{"formula": "InGa2PaCl8", "sg": "P2/m", "xc": "r²SCAN+rVV10", "monolayer thickness excluding van der Waals radii [Å]": 3.07, "interlayer d-spacing of the bulk [Å]": 5.22, "distance of closest approach between atoms of different layers [Å]": 3.41}
{"formula": "Ba₂NiGe", "sg": "No. 160", "xc": "r²SCAN+rVV10", "monolayer thickness excluding van der Waals radii [Å]": 4.04, "lattice strain on going from bulk to free-standing monolayer [%]": 1.8, "interlayer d-spacing of the bulk [Å]": 8.83, "distance of closest approach between atoms of different layers [Å]": 5.20}
{"formula": "Ni₂Se", "sg": "No. 63", "xc": "r²SCAN+rVV10", "monolayer thickness excluding van der Waals radii [Å]": 4.70, "lattice strain on going from bulk to free-standing monolayer [%]": -0.4, "interlayer d-spacing of the bulk [Å]": 7.26, "distance of closest approach between atoms of different layers [Å]": 3.62}
{"formula": "Nb2NiSe2S4", "sg": "C2/m", "xc": "r²SCAN+rVV10", "monolayer thickness excluding van der Waals radii [Å]": 3.89, "interlayer d-spacing of the bulk [Å]": 6.14, "distance of closest approach between atoms of different layers [Å]": 3.51}
{"formula": "C₃H₂CuN₇", "sg": "No. 14", "xc": "r²SCAN+rVV10", "monolayer thickness excluding van der Waals radii [Å]": 10.96, "interlayer d-spacing of the bulk [Å]": 8.00, "distance of closest approach between atoms of different layers [Å]": 1.74}